[r2SCAN] HfMo2Al2 (P4/mbm): 5d-projected local density of states at the Fermi level per eV per hafnium atom = 0.38, 4d-projected local density of states at the Fermi level per eV per molybdenum atom = 0.55, 3p-projected local density of states at the Fermi level per eV per aluminum atom = 0.027
[r2SCAN+rVV10 shifted to the HSE06 gap] Cd1 Cl4 In2 (Pbam): calculated onset–gap separation (E_onset − E_gap) = 0.34 eV, direct-transition absorption onset at α = 10 × 10⁴ cm⁻¹ = 3.80 eV, α at 589 nm (direct transitions only) = 0.00 per μm, η_max of an ideal 0.5 μm thick solar cell (direct transitions only) = 10.3 %